Simulation summary

compound; space group; method; remark; result
Hg2Cd2ZnSe2Te3; Cm, #8; HSE06 hybrid DFT; -; cell volume V (20 atoms) 629.6 Å³
CuBe4N3; R-3m; r2SCAN meta-GGA; -; cell volume V (hexagonal axes, Z = 3) 184.6 Å³
PtAsS4; C2/m; r²SCAN+rVV10; -; "cell volume V 238.8 Å³; number of formula units Z 2"
AgSbF6; R-3; DFT-LDA; doubtful: it relaxed to a cell whose proportions differ from the given one's by over 8%; "cell volume V (hexagonal axes, Z = 3) 335.0 Å³; volume per atom 13.96 Å³"